Simulation summary

r2SCAN predicts that La₂ZnTi₃O₁₀ [I4̄m2, no. 119] has an occupation n_5d per La atom of 1.1, a centroid of the occupied La 5d PDOS (E_VBM = 0) of -2.70 eV, an occupation n_4f per La atom of 0.2, a centroid of the occupied La 4f PDOS (E_VBM = 0) of -1.64 eV, an occupation n_3d per Zn atom of 9.9 and a centroid of the occupied Zn 3d PDOS (E_VBM = 0) of -4.59 eV.
r2SCAN gives MoPd₅Au₂ [I4/mmm, no. 139] a Mo 4d contribution to N(E_F) in states per eV per Mo atom of 1.90, a Pd 4d contribution to N(E_F) in states per eV per Pd atom of 0.36 and an Au 5d contribution to N(E_F) in states per eV per Au atom of 0.15.
PBEsol gives Lu₂Ge₂O₇ [C2/m, no. 12] a Voigt–Reuss–Hill shear modulus of 51.48 GPa, a modulus of elasticity (Hill average) of 137.2 GPa, a ν (Hill average) of 0.333, a polycrystalline longitudinal sound velocity of 5.514 km/s and an isotropic aggregate V_S of 2.760 km/s.
r2SCAN+rVV10 shifted to the HSE06 gap gives Ga4TeSe3 [P63mc] a calculated absorption threshold measured from the band-gap energy of 0.17 eV, an energy at which direct absorption first reaches 10 per micrometre of 3.34 eV, a direct absorption coefficient at 589 nm of 1.6 per μm and a theoretical maximum power conversion efficiency of a 0.5 μm thick solar cell from direct absorption of 24.2 %.
r2SCAN+rVV10 predicts that TeAt₂ [P1, no. 1] has a ⟨q_Bader⟩(Te) of 0.11 e and a ⟨q_Bader⟩(At) of -0.06 e.
r2SCAN+rVV10 predicts that the Fm3̄m LaH₂ (111)/Fm3̄m Cu (111) interface, fit 4 has a work of separation per unit area of 2.09 J m-2, a closest atomic contact across the interface of 1.78 Å and a contact potential of -2.06 eV.
r2SCAN+rVV10 with HSE06 band edges gives the R3̄m CdCl₂ (0001)/P2₁/m TiS₃ (101̄) heterojunction a barrier height for holes going from the film to the substrate of -3.13 eV and a barrier height for electrons going from the substrate to the film of 0.642 eV.
r2SCAN gives Al4As3Sb [P-4m2] a formation energy from the elements of -0.51 eV per atom.
DD-r2SCANH gives wurtzite BeO (at 4 GPa) a calculated direct gap E_g,dir of 11.72 eV. Experimentally, BeO (P63mc) at ambient pressure has a band gap of 10.5 eV.
r2SCAN+rVV10 predicts that InF [P4/nmm] has a real permittivity ε′ at 633 nm of 16 and an optical dielectric constant (imaginary part, 633 nm) of 5.9.
optPBE-vdW gives RuRh₄Al₅(101) surface [P4/mmm, no. 123] (8.7 Å film) (remark: doubtful: it includes the strain energy of another functional's geometry) a surface formation energy of 2.70 J m-2.
r2SCAN gives YMg11Ni [C2/m] an unscreened intraband plasma energy of 4.44 eV, a minimum Drude plasma frequency over polarization directions of 4.29 eV, a first (lowest) plasmon energy of 11.24 eV, a LSPR quality factor −ε′/ε″ (λ = 633 nm) of 0.66, a solar absorptance of an opaque sample of 26 % and a T_lum (film thickness 10 nm) of 19 %.